Computed values

ZnMgTe2 [Pmc2_1, #26] by HSE06 => calculated bandgap 2.59 eV
AlKO2 [Pbca, #61] by HSE06 => calculated bandgap 5.87 eV
RhCoCa2O6 [P-1, #2] by r²SCAN => calculated bandgap 0.00 eV
BeEuKF6 [P2_1/m, #11] by HSE06 => calculated bandgap 5.41 eV